Simulation summary

* C6H12AgN2O8 (P-1): HSE06+D3(BJ) unit cell volume 275.4 Å³, number of atoms in the cell 29
* In4AlP5 (I-4): PET-OMAD-S (machine-learned potential) unit-cell volume 485.7 Å³, number of formula units Z 2, volume per atom 24.29 Å³
* Ni$_2$Pd$_4$Ge$_2$Si (Pm): PET-OMat-S (machine-learned potential) unit cell volume 128.1 Å³, number of formula units Z 1
* Mn$_3$Sn (P6$_3$/mmc): DFT (PBEsol) unit cell volume (Z = 2) 106.0 Å³
* La2MnIr3P4 (P-4m2): SevenNet-0 (machine-learned potential) unit-cell volume 172.6 Å³, number of atoms in the cell 10, volume per atom 17.26 Å³
* CaSc$_2$Rh$_4$Ge$_3$ (P$\bar{4}$m2): r2SCAN meta-GGA volume of the conventional unit cell 178.1 Å³, number of atoms in the cell 10, volume per atom 17.81 Å³
* YRh$_2$Ge$_2$ (I4/mmm): r2SCAN meta-GGA unit-cell volume (Z = 2) 174.0 Å³
* tetragonal MoGe$_2$: MS2 unit cell volume 88.74 Å³, number of atoms in the cell 6